When orthorhombic Pd₄La₂CaAs₄ [Pmmm, No. 47] is calculated with r²SCAN, the states at the Fermi level is 0.22 per eV per atom. We ran r²SCAN on SrMgAuGe2 [I-4m2] and found that its states at the Fermi level is 0.22 per eV per atom.